Simulation summary

| Crystal | Space group | System | Theory | Remark | Result |
|---|---|---|---|---|---|
| TiTaGeC | P63mc | - | r2SCAN meta-GGA | - | interband ε_2 at 3 eV 14; interband ε_2 at 5 eV 12 |
| CaPd3Zn2 | P6/mmm | - | r2SCAN meta-GGA | - | absorption cross section per particle volume (C_abs/V) for a small sphere immersed in water, 400 to 700 nm 22 μm²/μm³; absorption cross section per particle volume (C_abs/V) for a small sphere immersed in water, 700 to 1350 nm 4.0 μm²/μm³ |
| Ti4MoPt3 | P4/mmm | - | r2SCAN meta-GGA | - | atomic volume 15.7 Å³/atom |
| MgPd6In | I4mm | - | r2SCAN meta-GGA | - | interband ε_2 at 0.5 eV 61; interband ε_2 at 0.75 eV 62; interband ε_2 at 1 eV 51; interband ε_2 at 1.25 eV 39; interband ε_2 at 1.5 eV 29; interband ε_2 at 2 eV 20 |
| zircon-type ScAsO4 | - | oxygen vacancy (VO) | r²SCAN with HSE06 band edges | further charges may be stable | transition level ε(2+/0) measured from the VBM 2.16 eV; transition level ε(2+/0) measured down from the CBM 3.84 eV |
| RbCdCl3 | Pnma | rubidium on the cadmium site (RbCd) | r²SCAN+rVV10 with HSE06 band edges | further charges may be stable | transition level ε(0/1-) measured from the VBM 1.78 eV; transition level ε(0/1-) measured down from the CBM 3.33 eV |
| KAuSe | Cmcm | hydrogen interstitial defect (H_i) | DD-RSH-CAM | - | transition level ε(1+/1-) measured from the VBM 1.85 eV; transition level ε(1+/1-) measured down from the CBM 1.65 eV |
| TaOBrCl2 | C2/m | - | r²SCAN with spin–orbit coupling | - | valence-band spin-splitting energy 0.00 meV; valence-band spin-splitting constant 0.00 eV Å; conduction-band spin splitting 0.00 meV; spin-splitting parameter α of the conduction band 0.00 eV Å |
| SrZn2WN4 | I-42m | at 300 K | r2SCAN meta-GGA | - | wavenumber below which modes carry 50% of the heat in a polycrystal with 100 nm grains 79 cm⁻¹; wavenumber below which modes carry 90% of the heat in a polycrystal with 100 nm grains 161 cm⁻¹ |
| SrCaMnGaO5 | C2 | - | r²SCAN+U | - | stiffness matrix element C44 65.5 GPa; stiffness matrix element C55 67.0 GPa; stiffness matrix element C66 67.5 GPa; stiffness matrix element C15 -14.1 GPa; stiffness matrix element C25 4.9 GPa; stiffness matrix element C35 10.0 GPa |
| Nb3SiC | Cmcm | - | r2SCAN meta-GGA | - | plasma frequency along the a axis 2.9 eV; plasma energy ħω_p in the b direction 3.2 eV; c-axis plasma frequency 4.7 eV |
| K2AgSb3O9 | Pn-3 | hydrogen interstitial defect (H_i) | HSE06 hybrid DFT | - | transition level ε(1+/0) measured from the VBM 2.86 eV; transition level ε(1+/0) measured down from the CBM 0.05 eV |